Simulation summary

Calculations on SnV2O6 in P42/mnm (temperature: 300, grain: 20) with r2SCAN (remark: without scattering by spins) yield a largest principal value of the r2SCAN BTE lattice thermal conductivity tensor at 300 K of 6.37 W m⁻¹ K⁻¹, a κL (avg., isotopically pure, 300 K, r2SCAN-BTE) of 6.30 W m⁻¹ K⁻¹, a κph,a (300 K, r2SCAN BTE) of 6.37 W m⁻¹ K⁻¹, a r2SCAN lattice thermal conductivity κL in the b direction at 300 K from the phonon Boltzmann equation of 6.37 W m⁻¹ K⁻¹ and a lattice contribution to the c-axis thermal conductivity at 300 K from Boltzmann transport theory at the r2SCAN level of 6.00 W m⁻¹ K⁻¹.
With r2SCAN, we obtain for Ga2Pd2YSr in P-3m1, no. 164 a mean Bader charge on strontium atoms of 1.40 e, a mean Bader charge on yttrium atoms of 1.71 e, a mean Bader charge on palladium atoms of -1.26 e and a mean Bader charge on gallium atoms of -0.29 e.
With r2SCAN, we obtain for Pt3Pd3La4Ca2 in I4/mmm, no. 139 an E_f of -0.94 eV per atom.
Calculations on CuCdSi in F-43m, no. 216 with LDA yield a lowest q = 0 optical phonon frequency ν_opt (minus sign if imaginary) of 112.2 1/cm.
Calculations on GaYLa2N in P4/mmm, no. 123 with r2SCAN yield a Vzz(La) of -24.6 ×10²¹ V/m², an EFG asymmetry parameter η at the La site of 0.09, a magnitude of the La quadrupole coupling constant of 122 MHz, a maximum lanthanum nuclear quadrupole resonance (NQR) frequency of 26.2 MHz, a Vzz(Y) of -20.9 ×10²¹ V/m² and an EFG asymmetry parameter η at the Y site of 0.00.
With r2SCAN+rVV10, we obtain for ZnCd2Te2Se in Cmc21, no. 36 a mean atoms-in-molecules (AIM) basin volume for Cd of 23.4 Å3, a mean atoms-in-molecules (AIM) basin volume for Zn of 16.0 Å3, a mean atoms-in-molecules (AIM) basin volume for Te of 42.2 Å3 and a mean atoms-in-molecules (AIM) basin volume for Se of 33.4 Å3.
Calculations on TlAgNa2Cl6 in R3, no. 146 with LDA (remark: doubtful) yield a hole effective mass (harmonic mean over directions) of 1.696 m0.
Calculations on AlPbAg2F8 in P-1, no. 2 with r2SCAN yield an E_f of -2.41 eV per atom.
With r2SCAN+rVV10, we obtain for ZrTe3 in Cmcm, no. 63 an unscreened Drude plasma frequency ħω_p of 3.32 eV, a smallest eigenvalue of the unscreened plasma frequency tensor of 0.78 eV, an energy of the lowest plasmon mode of 17.07 eV, a solar absorptance αs (opaque) of 58 %, a visible light transmission (VLT) through a 10 nm film of 47 % and a spectral extent of optical hyperbolicity of 0.08 eV.
Calculations on NbTe4 in P4/mcc with r2SCAN+SOC (remark: The undoped crystal's own electrons and holes change the coefficient by 10 μV/K or more up to 10²¹ per cm³ at 300 K, up to 10²¹ at 600 K and up to 10²¹ at 900 K, and the second set's often at heavier doping and lower temperature too. Those values, of which some even have their sign reversed, hang on the overlap, and on giving electrons and holes the same relaxation time. r2SCAN can close a real gap. HSE06 gives these bands no gap) yield a ni(300 K) of 1e+21 cm⁻³, a ni(600 K) of 1.1e+21 cm⁻³ and a ni(900 K) of 1.1e+21 cm⁻³.
With r2SCAN, we obtain for the (001) surface of Sr3In5 in Cmcm (ending in Sr over In) a workfunction of 2.89 eV.
With r2SCAN, we obtain for NiCo3Si4 in R3, no. 146 a worst-axis resistivity scaling figure of merit ρ0 × λ of 25.1 ×10⁻¹⁶ Ω m².